DFT results

Compound, Theory, Remark, Result
cesium hydride (110)/cesium oxide (0001) heterointerface, r2SCAN+rVV10 with HSE06 band edges, -, valence band discontinuity ΔEv (positive if higher in CsH) -1.28 eV; conduction band discontinuity ΔEc (positive if higher in CsH) -0.33 eV
calcium telluride (100)/silver iodide (110) heterointerface, r2SCAN+rVV10 with HSE06 band edges, -, valence band discontinuity ΔEv (positive if higher in CaTe) 0.635 eV; conduction band discontinuity ΔEc (positive if higher in CaTe) 0.384 eV
silver indium sulfide (110)/zinc tin phosphide (110) heterointerface, r2SCAN+rVV10 with dielectric-dependent hybrid r2SCAN band edges, not checked against measurements, valence band discontinuity ΔEv (positive if higher in AgInS2) -0.66 eV; conduction band discontinuity ΔEc (positive if higher in AgInS2) -0.68 eV
"zinc tin arsenide (100)/monoclinic gallium oxide (100) heterointerface, lattice match 2", r2SCAN+rVV10 with HSE06 band edges, -, valence band discontinuity ΔEv (positive if higher in ZnSnAs2) 3.35 eV; conduction band discontinuity ΔEc (positive if higher in ZnSnAs2) -0.179 eV